First-principles data

We ran r2SCAN+rVV10 on Mg2ZnTe3 in Cc, No. 9 (300 K) and found that its a-axis lattice thermal conductivity of a single 100 nm grain is 4.0 W m-1 K-1, its phonon thermal conductivity in the b direction inside one 100 nm grain is 3.5 W m-1 K-1 and its c-axis κph within one 100 nm crystallite is 4.1 W m-1 K-1. We ran r2SCAN on Ba(AsF6)F in P-1, No. 2 (300 K) and found that its a-axis lattice thermal conductivity of a single 100 nm grain is 1.2 W m-1 K-1, its phonon thermal conductivity in the b direction inside one 100 nm grain is 0.55 W m-1 K-1 and its c-axis κph within one 100 nm crystallite is 0.67 W m-1 K-1.